DFT results

Q: What does r2SCAN give for a (001) slab of CaNi2O5 [No. 59] (terminated by 2 O, with Ca and O beneath)?
A: The workfunction is 6.08 eV.